{"formula": "Cs2Rb(CO3)2", "sg": "C2/m", "xc": "HSE06 hybrid DFT", "calculated bandgap [eV]": 0.2}
{"formula": "PON", "sg": "I41/a", "xc": "r2SCAN, quasi-harmonic to first order", "mean linear thermal expansion coefficient at 300 K from r2SCAN [×10⁻⁶ K⁻¹]": 5.0, "average linear thermal expansion coefficient from 300 to 1000 K calculated with r2SCAN [×10⁻⁶ K⁻¹]": 7.4, "average Grüneisen parameter at 300 K (r2SCAN)": 0.12, "isochoric temperature derivative of pressure at 300 K from r2SCAN [MPa/K]": 0.17}
{"formula": "K₃Na₂SnP₃", "sg": "Cmce, No. 64", "case": "substitutional Ba impurity at the K site (Ba_K), frac. coords [0, 0.24, 0.18], Wyckoff symbol 8f", "xc": "r2SCAN+rVV10 with HSE06 band edges", "remark": "further charges may be stable", "unpaired electron number in the q = +1 state": 0.00, "unpaired electron number in the q = 0 state": 1}
{"formula": "Li₈Sb₂Se", "sg": "Immm, No. 71", "xc": "r2SCAN meta-GGA", "principal component of the electric field gradient at the antimony site [×10²¹ V/m²]": -4.91, "asymmetry parameter of the electric field gradient at Sb": 0.21, "magnitude of the Sb quadrupole coupling constant [MHz]": 64.4, "highest ν_NQR(Sb) [MHz]": 19.2, "principal component of the electric field gradient at the selenium site [×10²¹ V/m²]": 5.58, "asymmetry parameter of the electric field gradient at Se": 0.60}
{"formula": "Sc₆P₂TeSe₃", "sg": "C2/m, No. 12", "xc": "r2SCAN meta-GGA", "width of the hyperbolic frequency range [eV]": 0.00, "mean imaginary part of the interband dielectric function from 800 to 2500 nm": 23}
{"formula": "Ru₃Co₂", "sg": "I4/mmm, No. 139", "case": "under uniaxial strain of +1.2% in the [001] direction", "xc": "GGA-PBEsol", "remark": "doubtful", "net spin moment [μB per atom]": 0.5}
{"formula": "Cr5Se6S2", "sg": "P-3m1", "xc": "r2SCAN meta-GGA", "ρλ figure of merit along the worst transport axis [×10⁻¹⁶ Ω m²]": 92.3, "spin polarization P of the electric current [%]": 65}
{"formula": "LiTl₂BSe₄", "sg": "I4̄, No. 82", "xc": "r2SCAN+rVV10", "energy above the convex hull [meV atom⁻¹]": 51, "cohesive energy of the solid [eV atom⁻¹]": 3.41, "ρ_calc [g/cm³]": 6.48, "SOC-corrected formation energy [eV atom⁻¹]": -0.460}
{"formula": "HoBr3", "sg": "C2/m", "xc": "HSE06 hybrid DFT", "remark": "4f levels left out", "calculated direct gap E_g^dir [eV]": 4.92}
{"formula": "CoNi₂AuN", "sg": "P4/mmm, No. 123", "xc": "r2SCAN meta-GGA", "principal component of the electric field gradient at the cobalt site [×10²¹ V/m²]": -5.82, "asymmetry parameter of the electric field gradient at Co": 0.00, "magnitude of the Co quadrupole coupling constant [MHz]": 59.1, "highest ν_NQR(Co) [MHz]": 12.7, "principal component of the electric field gradient at the nickel site [×10²¹ V/m²]": 5.14, "asymmetry parameter of the electric field gradient at Ni": 0.56}
{"formula": "(001) Pd₃AgZn surface", "sg": "C2/m, No. 12", "case": "film thickness 7.0 Å", "xc": "r2SCAN+SOC", "average DOS within approximately ±0.2 eV of the Fermi level [states/eV per atom]": 0.416}
{"formula": "Mg2MnI6", "sg": "P-31m", "xc": "r2SCAN+rVV10", "net spin moment [μB per atom]": 0.6}
{"formula": "magnesium dimolybdate (MgMo₂O₇)", "sg": "R3̄, No. 148", "xc": "AFQMC on cohesion (against r2SCAN)", "AFQMC correction to the cohesive energy [eV atom⁻¹]": -0.04}
{"formula": "ScZrRuCu", "sg": "F4̄3m, No. 216", "xc": "r2SCAN meta-GGA", "elastic shear modulus [GPa]": 47.3, "Young modulus [GPa]": 128, "ν": 0.35, "ρ_calc [g/cm³]": 7.35, "inverse volume compressibility [GPa]": 142, "A_U": 0.30}
{"formula": "FeCoB2", "sg": "Pmn21", "xc": "r2SCAN meta-GGA", "ρ_calc [g/cm³]": 7.23, "ΔE vs. competing phases [meV atom⁻¹]": 34, "cohesive energy of the solid [eV atom⁻¹]": 5.69, "D(E_F) [per eV per atom]": 0.45}
{"formula": "ZrZn", "sg": "Pm3̄m, No. 221", "xc": "r2SCAN meta-GGA", "plasma energy ħω_p [eV]": 1.90, "Fermi velocity v_F (rms) [×10⁵ m/s]": 4.12, "bulk resistivity × electron mean free path [×10⁻¹⁶ Ω m²]": 57.7}
{"formula": "Na₂TeF₆", "sg": "P3̄1m, No. 162", "xc": "r2SCAN meta-GGA", "average volume per atom [Å³ per atom]": 14}
{"formula": "perovskite copper selenite", "xc": "r2SCAN and HSE06", "wavenumber ν̃ of the most intense IR line [cm⁻¹]": 697, "intensity of the strongest IR band [km/mol]": 850, "summed IR intensity ΣI_IR [km/mol]": 2787, "largest ω_LO among the polar modes [cm⁻¹]": 844}
{"formula": "cubic NaBr(100) on cubic GaN(110)", "xc": "r2SCAN+rVV10", "work per unit area to separate the interface into two free surfaces [J m⁻²]": 0.377, "shortest interfacial contact distance [Å]": 2.50, "interfacial dipole energy [eV]": -0.557}
{"formula": "K₃NaRu₂O₈", "sg": "C2/c, No. 15", "xc": "r2SCAN meta-GGA", "closest Ru–O contact distance [Å]": 1.75, "closest Na–O contact distance [Å]": 2.35, "closest K–O contact distance [Å]": 2.60}
{"formula": "Cs₄TlI₃Cl₂", "sg": "P1, No. 1", "xc": "r2SCAN+SOC", "remark": "doubtful", "direction-averaged hole mass m_h (harmonic mean) [m_0]": 2.766}
{"formula": "BSeF", "sg": "P21/m", "xc": "r2SCAN+rVV10 shifted to the HSE06 gap", "E_onset (direct absorption, α = 1/μm) [eV]": 3.37, "calculated absorption onset relative to the band gap [eV]": 0.32, "E_onset (direct absorption, α = 10/μm) [eV]": 5.03, "direct-transition absorption coefficient α(589 nm) [per μm]": 0.00, "ideal solar conversion efficiency of a 0.5 micron thick PV cell without phonon-assisted absorption [%]": 1.8}
{"formula": "Mn₂CoB₂", "sg": "Cmmm, No. 65", "xc": "r2SCAN meta-GGA", "average volume per atom [Å³ per atom]": 9}
{"formula": "(101) Ba₄CaMg surface", "sg": "P4/mmm, No. 123", "case": "Ba termination above Ba", "xc": "r2SCAN meta-GGA", "WF [eV]": 2.5}